According to r2SCAN meta-GGA, SrNiPdIn5 in Imm2 has a unscreened plasma energy of free electrons of 4.53 eV, a least unscreened plasma energy over polarisations of 4.04 eV, a lowest plasmon of 11.50 eV, a plasmonic quality −ε1/ε2 at 633 nm of 0.39, a sunlight absorbed by an opaque piece of 35 % and a daylight through a 10 nm film of 23 %.
At the r2SCAN meta-GGA level, tetragonal GaTi<sub>5</sub>Zn<sub>2</sub> in No. 139 shows a unscreened plasma energy of free electrons of 3.48 eV, a least unscreened plasma energy over polarisations of 2.16 eV, a lowest plasmon of 15.76 eV, a plasmonic quality −ε1/ε2 at 633 nm of 0.06, a sunlight absorbed by an opaque piece of 42 % and a daylight through a 10 nm film of 23 %.
According to r2SCAN meta-GGA, monoclinic Au<sub>7</sub>Ga<sub>2</sub>Zn<sub>2</sub> in No. 12 has a unscreened plasma energy of free electrons of 4.88 eV, a least unscreened plasma energy over polarisations of 4.46 eV, a plasmonic quality −ε1/ε2 at 633 nm of 0.67, a sunlight absorbed by an opaque piece of 30 %, a daylight through a 10 nm film of 22 % and a width of hyperbolic range of 0.00 eV.
At the r2SCAN meta-GGA level, Y3Sc5S8 in R-3m shows a unscreened plasma energy of free electrons of 6.04 eV, a lowest plasmon of 2.92 eV, a width of clear window above plasmon of 0.00 eV, a plasmonic quality −ε1/ε2 at 633 nm of 3.3, a sunlight absorbed by an opaque piece of 25 % and a daylight through a 10 nm film of 78 %.
At the r2SCAN meta-GGA level, Mg5Pd4Cu in P4/mmm shows a unscreened plasma energy of free electrons of 6.81 eV, a least unscreened plasma energy over polarisations of 6.52 eV, a lowest plasmon of 12.21 eV, a plasmonic quality −ε1/ε2 at 633 nm of 1.5, a sunlight absorbed by an opaque piece of 22 % and a daylight through a 10 nm film of 43 %.
At the r2SCAN meta-GGA level, PdPt7Bi2P2 in I4/mmm shows a unscreened plasma energy of free electrons of 4.24 eV, a least unscreened plasma energy over polarisations of 2.82 eV, a lowest plasmon of 15.23 eV, a plasmonic quality −ε1/ε2 at 633 nm of 0.50, a sunlight absorbed by an opaque piece of 33 % and a daylight through a 10 nm film of 23 %.
According to r²SCAN+rVV10, tetragonal BiSbSc<sub>2</sub>Y<sub>2</sub> in No. 107 has a unscreened plasma energy of free electrons of 2.75 eV, a least unscreened plasma energy over polarisations of 2.07 eV, a lowest plasmon of 14.46 eV, a sunlight absorbed by an opaque piece of 58 %, a daylight through a 10 nm film of 46 % and a width of hyperbolic range of 0.00 eV.
According to r2SCAN meta-GGA, orthorhombic Fe<sub>2</sub>Ir in No. 63 has a unscreened plasma energy of free electrons of 5.33 eV, a least unscreened plasma energy over polarisations of 5.05 eV, a lowest plasmon of 22.95 eV, a sunlight absorbed by an opaque piece of 41 %, a daylight through a 10 nm film of 22 % and a width of hyperbolic range of 0.00 eV.
At the r2SCAN meta-GGA level, Zn13Al16 in I-43m shows a unscreened plasma energy of free electrons of 5.66 eV, a lowest plasmon of 14.36 eV, a plasmonic quality −ε1/ε2 at 633 nm of 2.0, a sunlight absorbed by an opaque piece of 11 %, a daylight through a 10 nm film of 8 % and a mean interband ε2 from 800 to 2500 nm of 137.
According to r2SCAN meta-GGA, anti-ThCr2Si2-type BiHo<sub>2</sub>O<sub>2</sub> has a unscreened plasma energy of free electrons of 4.89 eV, a least unscreened plasma energy over polarisations of 0.28 eV, a lowest plasmon of 2.36 eV, a width of clear window above plasmon of 0.43 eV and a sunlight absorbed by an opaque piece of 45 %.
At the r2SCAN meta-GGA level, hexagonal AlGa<sub>3</sub>Ge<sub>2</sub>Y<sub>3</sub> in No. 189 shows a unscreened plasma energy of free electrons of 2.43 eV, a lowest plasmon of 14.82 eV, a plasmonic quality −ε1/ε2 at 633 nm of 0.07, a sunlight absorbed by an opaque piece of 39 %, a daylight through a 10 nm film of 18 % and a width of hyperbolic range of 0.00 eV.
According to r2SCAN meta-GGA, hexagonal Sc in No. 194 has a unscreened plasma energy of free electrons of 2.70 eV, a least unscreened plasma energy over polarisations of 2.05 eV, a lowest plasmon of 7.47 eV, a plasmonic quality −ε1/ε2 at 633 nm of 0.15, a sunlight absorbed by an opaque piece of 45 % and a daylight through a 10 nm film of 32 %.
According to r2SCAN meta-GGA, Zr2Pt3Zn in P4mm has a unscreened plasma energy of free electrons of 3.97 eV, a least unscreened plasma energy over polarisations of 3.24 eV, a lowest plasmon of 12.66 eV, a sunlight absorbed by an opaque piece of 52 %, a daylight through a 10 nm film of 23 % and a width of hyperbolic range of 0.00 eV.
According to r2SCAN meta-GGA, tetragonal HfRh<sub>4</sub> in No. 87 has a unscreened plasma energy of free electrons of 3.74 eV, a least unscreened plasma energy over polarisations of 3.62 eV, a lowest plasmon of 10.28 eV, a plasmonic quality −ε1/ε2 at 633 nm of 0.33, a sunlight absorbed by an opaque piece of 30 % and a daylight through a 10 nm film of 10 %.
At the r2SCAN meta-GGA level, orthorhombic B<sub>6</sub>Nb<sub>3</sub>Ta<sub>2</sub> in No. 65 shows a unscreened plasma energy of free electrons of 5.11 eV, a least unscreened plasma energy over polarisations of 4.84 eV, a lowest plasmon of 22.91 eV, a plasmonic quality −ε1/ε2 at 633 nm of 0.02, a sunlight absorbed by an opaque piece of 41 % and a daylight through a 10 nm film of 24 %.
At the r2SCAN meta-GGA level, monoclinic S<sub>2</sub>Sc<sub>6</sub>SeTe<sub>3</sub> in No. 12 shows a unscreened plasma energy of free electrons of 2.34 eV, a least unscreened plasma energy over polarisations of 1.05 eV, a lowest plasmon of 17.85 eV, a plasmonic quality −ε1/ε2 at 633 nm of 0.01, a sunlight absorbed by an opaque piece of 54 % and a daylight through a 10 nm film of 46 %.
According to r2SCAN meta-GGA, orthorhombic AlPtZn in No. 63 has a unscreened plasma energy of free electrons of 7.23 eV, a least unscreened plasma energy over polarisations of 6.50 eV, a lowest plasmon of 18.77 eV, a plasmonic quality −ε1/ε2 at 633 nm of 0.55, a sunlight absorbed by an opaque piece of 32 % and a daylight through a 10 nm film of 41 %.
According to r2SCAN meta-GGA, tetragonal AlBa<sub>2</sub>In<sub>4</sub>Mg<sub>3</sub> in No. 115 has a unscreened plasma energy of free electrons of 4.16 eV, a least unscreened plasma energy over polarisations of 2.43 eV, a lowest plasmon of 10.49 eV, a sunlight absorbed by an opaque piece of 41 %, a daylight through a 10 nm film of 21 % and a width of hyperbolic range of 0.00 eV.
According to r2SCAN meta-GGA, HfZr3Zn4 in P4/mmm has a unscreened plasma energy of free electrons of 1.98 eV, a least unscreened plasma energy over polarisations of 1.79 eV, a lowest plasmon of 15.39 eV, a sunlight absorbed by an opaque piece of 45 %, a daylight through a 10 nm film of 17 % and a width of hyperbolic range of 0.00 eV.
According to r2SCAN meta-GGA, orthorhombic ordered W<sub>0.5</sub>Mo<sub>0.5</sub> in No. 67 has a unscreened plasma energy of free electrons of 7.86 eV, a least unscreened plasma energy over polarisations of 7.75 eV, a lowest plasmon of 11.03 eV, a sunlight absorbed by an opaque piece of 36 %, a daylight through a 10 nm film of 15 % and a width of hyperbolic range of 0.00 eV.
At the r2SCAN meta-GGA level, orthorhombic Ag<sub>5</sub>Pt<sub>7</sub> in No. 25 shows a unscreened plasma energy of free electrons of 4.70 eV, a least unscreened plasma energy over polarisations of 3.61 eV, a lowest plasmon of 23.52 eV, a plasmonic quality −ε1/ε2 at 633 nm of 0.77, a sunlight absorbed by an opaque piece of 28 % and a daylight through a 10 nm film of 25 %.
According to r2SCAN meta-GGA, tetragonal Ca<sub>2</sub>Pt<sub>7</sub>ScSi<sub>3</sub> in No. 119 has a unscreened plasma energy of free electrons of 3.02 eV, a least unscreened plasma energy over polarisations of 1.62 eV, a lowest plasmon of 13.96 eV, a plasmonic quality −ε1/ε2 at 633 nm of 0.02, a sunlight absorbed by an opaque piece of 42 % and a daylight through a 10 nm film of 21 %.
At the r2SCAN meta-GGA level, hexagonal Cu<sub>2</sub>Ga<sub>2</sub>HfZr in No. 187 shows a unscreened plasma energy of free electrons of 2.71 eV, a least unscreened plasma energy over polarisations of 1.92 eV, a lowest plasmon of 14.41 eV, a sunlight absorbed by an opaque piece of 47 %, a daylight through a 10 nm film of 28 % and a width of hyperbolic range of 0.01 eV.
According to r2SCAN meta-GGA, Y4BSeS2 in I-4m2 has a unscreened plasma energy of free electrons of 3.39 eV, a least unscreened plasma energy over polarisations of 2.85 eV, a lowest plasmon of 13.39 eV, a sunlight absorbed by an opaque piece of 59 %, a daylight through a 10 nm film of 52 % and a width of hyperbolic range of 0.00 eV.